{"formula": "trigonal In4AsSb3", "sg": "P3m1, trigonal", "xc": "SevenNet-0 (machine-learned potential)", "remark": "without LO-TO splitting", "maximum zone-center phonon frequency (no LO-TO splitting) [cm-1]": 183}
{"formula": "tetragonal Ag3AuBa2Ge4", "sg": "P-4m2, tetragonal", "xc": "PET-OMAD-S (machine-learned potential)", "remark": "without LO-TO splitting", "maximum zone-center phonon frequency (no LO-TO splitting) [cm-1]": 168}
{"formula": "WIn2AsO8", "sg": "Cmmm", "xc": "HSE06", "remark": "without LO-TO splitting", "maximum zone-center phonon frequency (no LO-TO splitting) [cm-1]": 850}
{"formula": "Y2MnCrO6", "sg": "P21/c", "xc": "r2SCAN+U", "remark": "without LO-TO splitting", "maximum zone-center phonon frequency (no LO-TO splitting) [cm-1]": 672}
{"formula": "RhSn2", "sg": "Fm-3m", "xc": "vdW-DF-C09", "remark": "without LO-TO splitting", "maximum zone-center phonon frequency (no LO-TO splitting) [cm-1]": 164}
{"formula": "tetragonal IrCa2H5", "sg": "I4mm, tetragonal", "case": "in the Sr2IrH5 lattice", "xc": "PET-OMAD-S (machine-learned potential)", "remark": "without LO-TO splitting", "maximum zone-center phonon frequency (no LO-TO splitting) [cm-1]": 1935}
{"formula": "azurite (Cu3(CO3)2(OH)2)", "xc": "r²SCAN", "remark": "without LO-TO splitting", "maximum zone-center phonon frequency (no LO-TO splitting) [cm-1]": 3600}
{"formula": "AlB2-type HfB2", "case": "-1.5% [11-20] uniaxial strain", "xc": "PET-OMAD-S (machine-learned potential)", "remark": "without LO-TO splitting", "maximum zone-center phonon frequency (no LO-TO splitting) [cm-1]": 801}
{"formula": "rhombohedral Ga4CdP4Se", "sg": "R3m, rhombohedral", "case": "+1% [0001] uniaxial strain", "xc": "GGA-PBEsol", "remark": "without LO-TO splitting", "maximum zone-center phonon frequency (no LO-TO splitting) [cm-1]": 363}
{"formula": "rhombohedral SnGe3S2Se2", "sg": "R3m, rhombohedral", "case": "(0001) biaxial strain, ε = -0.5%", "xc": "r²SCAN", "remark": "doubtful: it relaxed to a cell whose proportions differ from the given one's by over 8%; without LO-TO splitting", "maximum zone-center phonon frequency (no LO-TO splitting) [cm-1]": 276}
{"formula": "cubic CdPt3", "sg": "Pm-3m, cubic", "xc": "HSE06", "remark": "without LO-TO splitting", "maximum zone-center phonon frequency (no LO-TO splitting) [cm-1]": 191}
{"formula": "cubic NaK2P", "sg": "F-43m, cubic", "xc": "MACE-MPA-0 (machine-learned potential)", "remark": "without LO-TO splitting", "maximum zone-center phonon frequency (no LO-TO splitting) [cm-1]": 181}